Crystal; Symmetry; Functional; Result
tetragonal HgBa2Li3Sb4; P-4m2; r2SCAN+rVV10; "interband ε2 at 3 eV 14; interband ε2 at 5 eV 7.1"
monoclinic Zn4Cu2Ni3; C2/m; r2SCAN; "interband ε2 at 3 eV 11; interband ε2 at 5 eV 6.9"
monoclinic NiY6Se3S2; C2/m; r2SCAN; "interband ε2 at 3 eV 5.2; interband ε2 at 5 eV 5.9"
monoclinic Zn4Ag2Cu; C2/m; r2SCAN; "interband ε2 at 0.5 eV 78; interband ε2 at 0.75 eV 70; interband ε2 at 1 eV 48; interband ε2 at 1.25 eV 38; interband ε2 at 1.5 eV 30; interband ε2 at 2 eV 17"